Simulation summary

crystal & space group & case & theory & remark & result \\
\hline
Zn$_2$MnPN$_4$ & Fmm2, orthorhombic & aluminum-on-zinc substitution (Al$_\text{Zn}$), 1 in 8 & GGA-PBEsol & doubtful & net spin moment of the cell 0.003 μB; largest spin moment on one atom 3.387 μB \\
Zn$_2$STe & R3m, rhombohedral & antimony-on-sulfur substitution (Sb$_\text{S}$) (site 1 of 2), 1 in 8 & r²SCAN & doubtful: the moment doesn't fit the electron count, so bands are partly filled on this k-mesh & net spin moment of the cell 0.555 μB; largest spin moment on one atom 0.071 μB \\
FeSi-type ruthenium monosilicide & - & rhodium-on-ruthenium substitution (Rh$_\text{Ru}$), 1 in 16 & r²SCAN & doubtful: the moment doesn't fit the electron count, so bands are partly filled on this k-mesh & net spin moment of the cell 0.680 μB; largest spin moment on one atom 0.139 μB \\
CaMn$_2$Bi$_2$ & P-3m1, trigonal & neutral manganese-on-bismuth antisite (Mn$_\text{Bi}$), 30-atom cell & rMS-RPBEl & doubtful: the moment doesn't fit the electron count, so bands are partly filled on this k-mesh & net spin moment of the cell 4.303 μB; largest spin moment on one atom 4.242 μB \\
In$_3$GaSe$_4$ & P-1, triclinic & cadmium-on-indium substitution (Cd$_\text{In}$) (site 3 of 3), 1 in 12 & DFT-LDA & doubtful & net spin moment of the cell 0.000 μB; largest spin moment on one atom 0.000 μB \\
orthorhombic magnesium germanium nitride & - & bismuth-on-magnesium substitution (Bi$_\text{Mg}$), 12.5% Bi & vdW-DF-C09 & - & net spin moment of the cell 1 μB; largest spin moment on one atom 0.447 μB \\
Cs2NiCl5 & I4mm & neutral Cl vacancy (site 2 of 2), 32-atom cell & PBEsol+SOC & - & net spin moment of the cell 4.985 μB; largest spin moment on one atom 1.432 μB; largest orbital moment on one atom, in size 0.176 μB \\
Sc$_7$NiBr$_{12}$ & R-3, rhombohedral & neutral nickel-on-scandium antisite (Ni$_\text{Sc}$) (next to 6 Br), 40-atom cell & GGA-PBEsol & - & net spin moment of the cell 1 μB; largest spin moment on one atom 0.998 μB \\
Cs$_2$GeI$_4$ & I4/mmm, tetragonal & neutral iodine-on-germanium antisite (I$_\text{Ge}$), 35-atom cell & GGA-PBEsol & doubtful & net spin moment of the cell 1 μB \\
LiAgPb$_2$Cl$_6$ & R3, rhombohedral & neutral silver-on-lead antisite (Ag$_\text{Pb}$) (site 1 of 2), 40-atom cell & GGA-PBEsol & - & net spin moment of the cell 1 μB; largest spin moment on one atom 0.113 μB \\
Rb$_2$MgMnF$_6$ & P4/mmm, tetragonal & silver-on-magnesium substitution (Ag$_\text{Mg}$), 1 in 4 & r²SCAN & not the ground state & net spin moment of the cell 19 μB; largest spin moment on one atom 4.132 μB \\
Li2SrSiO4 & I-42m & neutral Si vacancy, 32-atom cell & GGA-PBEsol & - & net spin moment of the cell 4.001 μB; largest spin moment on one atom 0.667 μB \\
zirconium disulfide & P6$_3$mc, hexagonal & chlorine-on-sulfur substitution (Cl$_\text{S}$) (site 1 of 2), 1 in 16 & GGA-PBEsol & doubtful & net spin moment of the cell 0.287 μB; largest spin moment on one atom 0.041 μB \\
titanium dichloride & - & vanadium-on-titanium substitution in a sheet, 1 in 12 & GGA-PBEsol & - & net spin moment of the cell 1 μB; largest spin moment on one atom 0.825 μB \\
orthorhombic copper zinc silicon sulfide & - & iron-on-zinc substitution (Fe$_\text{Zn}$), 1 in 4 & GGA-PBEsol & - & net spin moment of the cell 4 μB; largest spin moment on one atom 2.976 μB \\
V$_2$IrCoSi$_2$ & Pm, monoclinic & neutral vanadium vacancy (Vac$_\text{V}$) (site 1 of 8), 48-atom cell & GGA-PBEsol & - & net spin moment of the cell 1 μB; largest spin moment on one atom 0.309 μB \\
Y$_4$S$_3$O$_4$ & Amm2, orthorhombic & nitrogen-on-oxygen substitution (N$_\text{O}$) (site 2 of 3), 1 in 12 & r²SCAN & doubtful: the moment doesn't fit the electron count, so bands are partly filled on this k-mesh & net spin moment of the cell 0.600 μB; largest spin moment on one atom 0.327 μB \\
K$_2$Mg$_2$Si$_2$O$_7$ & P-31m, trigonal & neutral silicon vacancy (V$_\text{Si}$), 39-atom cell & GGA-PBEsol & - & net spin moment of the cell 4 μB; largest spin moment on one atom 0.837 μB \\
Mg$_3$HgSe$_4$ & Pmn2$_1$, orthorhombic & silver-on-mercury substitution (Ag$_\text{Hg}$), 1 in 4 & r²SCAN & - & net spin moment of the cell 0.993 μB; largest spin moment on one atom 0.174 μB \\
artroeite (H$_2$PbAlO$_2$F$_3$) & - & nitrogen-on-oxygen substitution (N$_\text{O}$) (3-fold site), 1 in 8 & r²SCAN & - & net spin moment of the cell 1 μB \\
GaAlTeS & P3m1, trigonal & bismuth-on-tellurium substitution (Bi$_\text{Te}$), 1 in 9 & PBEsol+D3(BJ) & doubtful: the moment doesn't fit the electron count, so bands are partly filled on this k-mesh & net spin moment of the cell 0.550 μB; largest spin moment on one atom 0.072 μB \\
zinc-blende indium antimonide & - & tungsten-on-indium substitution (W$_\text{In}$), 1 in 16 & r²SCAN & doubtful: the moment doesn't fit the electron count, so bands are partly filled on this k-mesh & net spin moment of the cell 1.25 μB; largest spin moment on one atom 0.868 μB \\